formula; space group; theory; remark; energy of mixing from SiS2 and SiTe2 in the I-42d structure [meV/atom]
Si2Te3S; C2; LDA; doubtful: it includes the strain energy of another functional's geometry; 23.14